Task: estimate the r²SCAN with the gap of HSE06, with independent particles result for BaSrZnWO6 [F-43m].
Answer: highest principal refractive index n_max (532 nm) 2.17